Calculated properties

- Rb₄CuCd₃F₁₂ (space group I4/mmm): DFT-r2SCAN formation energy per atom -2.61 eV/atom
- Ca4BiPO (space group I4mm): DFT-HSE06 calculated energy band gap 1.75 eV
- C₁₄H₂F₁₀N₂ (space group P2₁/c): r2SCAN+rVV10 distance to the convex hull 380 meV atom⁻¹, cohesive energy of the solid 5.28 eV/atom, calculated density 2.04 g/cc
- LaZrRh2 (space group P4/mmm): DFT-r2SCAN interband ε2 at 0.5 eV 55, interband ε2 at 0.75 eV 39, interband ε2 at 1 eV 35, interband ε2 at 1.25 eV 31, interband ε2 at 1.5 eV 28, interband ε2 at 2 eV 18
- Co₄MnSe₈ (space group F4̄3m): DFT-r2SCAN B0 67 GPa
- Cs₂TiBr₄ (space group I4/mmm): r2SCAN+U+rVV10 spacing between the uppermost valence band and the next one of like spin 0.00 eV
- BaPaS₃ (space group Pnma): r2SCAN+rVV10 V/N 28.6 A^3/atom
- KBaSF (space group P4/nmm): DFT-PBEsol formation energy per atom -2.29 eV/atom
- stannite-type CuZn₂GaS₄, zinc-site iron (Fe_Zn): r2SCAN with HSE06 band edges (remark: further charges may be stable) transition level ε(+/0) measured from the VBM 0.73 eV, transition level ε(+/0) measured down from the CBM 1.90 eV, transition level ε(0/-) measured from the VBM 2.18 eV, transition level ε(0/-) measured down from the CBM 0.45 eV
- CoAl2S4 (space group Fd-3m): DFT-r2SCAN distance to the convex hull 0.0 meV atom⁻¹, cohesive energy of the solid 4.44 eV/atom, calculated density 3.23 g/cc
- Ba3YMo2O9 (space group Cm): r2SCAN+U calculated energy band gap 1.18 eV
- Ti₃MoRu₃Co (space group P4mm), +3% biaxial strain in the (100) plane, other dimensions held: HSEsol calculated energy band gap 0.00 eV
- CsCrSb₂S₇ (space group C2), spins 120° spiral: PBEsol+U maximum local spin moment 2.877 μ_B, magnetic energy difference ΔE vs. the FM-start calculation 1.112 meV per Cr atom
- Sc₄RuIn₃ (space group P4/mmm): DFT-r2SCAN Sc 3d orbital occupancy per atom 1.9, EF-referenced center of mass of the occupied Sc 3d partial DOS -1.80 eV, Ru 4d orbital occupancy per atom 7.4, EF-referenced center of mass of the occupied Ru 4d partial DOS -2.33 eV, In 5s orbital occupancy per atom 1.2, EF-referenced center of mass of the occupied In 5s partial DOS -6.03 eV
- TiTaB (space group Cmcm): DFT-r2SCAN reflectivity at 450 nm 47 %, reflectivity at 550 nm 44 %, reflectivity at 633 nm 46 %, reflectivity at 650 nm 48 %
- La₂AlCrS₆ (space group P2₁/c): DFT-r2SCAN stiffness coefficient c11 112 GPa, stiffness coefficient c12 68.2 GPa, stiffness coefficient c13 64.5 GPa, stiffness coefficient c22 121 GPa, stiffness coefficient c23 64.6 GPa, stiffness coefficient c33 152 GPa
- Cmcm NaAlF4(010) on C2/c BiO2(100): r2SCAN+rVV10 interfacial work of separation 0.603 J/m2, minimum distance across the interface d_min 2.18 Å, interface dipole Δ 0.701 eV
- CaMg₂MnSe₄ (space group I4/mmm): r2SCAN shifted to the HSE06 gap ordinary-ray index of refraction at a wavelength of 589 nm 2.69, refractive index nc at 589 nm 2.65
- CaMg₂ZnN (space group P4/mmm): MGGAC density of states within about 0.4 eV of the Fermi energy 0.418 states/eV per atom
- YIrB (space group P-6m2): DFT-r2SCAN calculated energy band gap 0.00 eV
- Ga₂BiAs (space group I4̄2d): r2SCAN+rVV10 volume-normalised absorption cross-section of a small spherical particle in water over 400–700 nm 9.6 μm²/μm³, volume-normalised absorption cross-section of a small spherical particle in water over 700–1350 nm 1.7 μm²/μm³
- SrZn₂In₃ (space group C2/m): DFT-r2SCAN interband ε2 at 0.5 eV 76, interband ε2 at 0.75 eV 61, interband ε2 at 1 eV 55, interband ε2 at 1.25 eV 42, interband ε2 at 1.5 eV 35, interband ε2 at 2 eV 27
- Rb₃PdF₅ (space group P4/mbm), holes: r2SCAN + spin-orbit coupling (remark: The holes are so heavy that they may hop rather than move in bands, which the calculation assumes) Seebeck coefficient S at T = 300 K and doping concentration 1e+18 cm⁻³ 810 μV K⁻¹, Seebeck coefficient S at T = 300 K and doping concentration 1e+19 cm⁻³ 611 μV K⁻¹, Seebeck coefficient S at T = 300 K and doping concentration 1e+20 cm⁻³ 412 μV K⁻¹, Seebeck coefficient S at T = 300 K and doping concentration 1e+21 cm⁻³ 208 μV K⁻¹
- GaS (space group R3̄m), holes: PBEsol on HSE06 bands a-axis drift mobility (300 K) 23 cm² V⁻¹ s⁻¹, drift mobility along the c axis at 300 K 170 cm² V⁻¹ s⁻¹